Simulation summary

compound & space group & case & theory & remark & result \\
\hline
InGa3Al2P4As2 & Cm & - & vdW-DF3-opt1 & - & hole mass (harmonic mean over directions) 0.180 m_e \\
cubic ordered K₀.₂₅Li₀.₇₅TaO₃ & Im3̄, cubic & - & DFT-PBEsol & doubtful & hole mass (harmonic mean over directions) 2.230 m_e \\
monoclinic Sr₂TeSeV₄O₁₆ & C2/m, monoclinic & ε_[100] = +1.5%, uniaxial & DFT (r2SCAN) & doubtful & hole mass (harmonic mean over directions) 2.769 m_e \\
Pb2ZrO2Se2 & I4/mmm & +1% uniaxial strain along [110] & DFT (r2SCAN) & - & hole mass (harmonic mean over directions) 0.285 m_e; energy relative to the unstrained cell 1.324 meV/atom; uniaxial stress, positive in tension 2.054 GPa \\
monoclinic C₆H₂Cl₂O₄ & P2₁/c, monoclinic & -1% equibiaxial strain in (001) & rVV10 & - & hole mass (harmonic mean over directions) 2.735 m_e; energy relative to the unstrained cell 0.272 meV/atom; mean in-plane stress, positive in tension -0.372 GPa \\
monoclinic Bi₄Y₂O₉ & C2/m, monoclinic & - & DFT-PBEsol & doubtful & hole mass (harmonic mean over directions) 2.541 m_e \\
tetragonal TlNa₂PSe₄ & I4̄2m, tetragonal & - & DFT (r2SCAN) & doubtful & hole mass (harmonic mean over directions) 1.625 m_e \\
triclinic C₁₄H₁₂Cl₆Si₂ & P1̄, triclinic & +0.5% equibiaxial strain in (001) & rVV10 & doubtful & hole mass (harmonic mean over directions) 6.128 m_e \\
orthorhombic Cs₃H₂F & Cmmm, orthorhombic & - & DFT (r2SCAN) & - & hole mass (harmonic mean over directions) 0.675 m_e; energy relative to the I4/mmm order 0.509 meV/atom \\
tetragonal In₂AgAsS₂ & I4̄m2, tetragonal & - & TASK & - & hole mass (harmonic mean over directions) 0.288 m_e \\
orthorhombic HfSi₃C₄ & Amm2, orthorhombic & - & GFN1-xTB (tight binding) & doubtful & hole mass (harmonic mean over directions) 2.494 m_e \\
rhombohedral NiPtTi₂Si₂ & R3m, rhombohedral & - & BLYP & - & hole mass (harmonic mean over directions) 1.244 m_e \\
monoclinic C₅H₁₁NO₂ & P2₁/c, monoclinic & at 4 gigapascals & r2SCAN+D3(BJ)-ATM & doubtful & hole mass (harmonic mean over directions) 3.313 m_e \\
Na2TlAsSe4 & I-42m & - & DFT-PBEsol & doubtful & hole mass (harmonic mean over directions) 0.925 m_e \\
tetragonal Li₂CsI₃ & P4̄m2, tetragonal & - & AM05 & doubtful & hole mass (harmonic mean over directions) 1.820 m_e \\
tetragonal BeLiP & P4/nmm, tetragonal & ε_[001] = +1.5%, uniaxial & DFT (LDA) & - & hole mass (harmonic mean over directions) 0.354 m_e \\
orthorhombic Al₂NP & Pmn2₁, orthorhombic & - & DFT (r2SCAN) & doubtful & hole mass (harmonic mean over directions) 0.413 m_e \\
orthorhombic ordered Mg₀.₅Cd₀.₂₅Zn₀.₂₅Se₀.₇₅S₀.₂₅ & Amm2, orthorhombic & - & DFT (r2SCAN) & - & hole mass (harmonic mean over directions) 0.440 m_e; highest zone-centre vibration of the computed cell 344.2 cm⁻¹; energy of mixing from Mg2CdZnSe4 and Mg2CdZnS4 in the Amm2 structure -4.358 meV/atom \\
Cu2InGaO4 & P-6m2 & - & AM05 & doubtful & hole mass (harmonic mean over directions) 3.158 m_e \\
monoclinic CuY₃O₆ & P2/m, monoclinic & - & r2SCAN+D3(BJ) & - & hole mass (harmonic mean over directions) 1.210 m_e \\
monoclinic PbTl₂Br₄ & C2/m, monoclinic & - & mBEEF & - & hole mass (harmonic mean over directions) 0.594 m_e \\
tetragonal Ca₂NaAsO & P4/mmm, tetragonal & - & r2SCAN+D3(BJ) & - & hole mass (harmonic mean over directions) 0.233 m_e \\
P2-sodium cobalt oxide & - & shear strain of +3% between the [11̄00] and [0001] directions & DFT (r2SCAN) & doubtful & hole mass (harmonic mean over directions) 3.938 m_e \\
monoclinic ordered InSbSe₀.₅S₀.₅ & Pm, monoclinic & - & rev-vdW-DF2 & - & hole mass (harmonic mean over directions) 0.563 m_e; energy of mixing from InSbSe and InSbS in the Pm structure -3.190 meV/atom \\